First-principles data

* tetragonal BeB₂Se₄ (I4̄, #82), bands: hse06, direction: slowest, kelvin: 300, field: 100, length: 50: ensemble Monte Carlo (on r²SCAN's valleys corrected by HSE06) Monte Carlo electron mobility parallel to the field in the slowest direction 590 cm2/V·s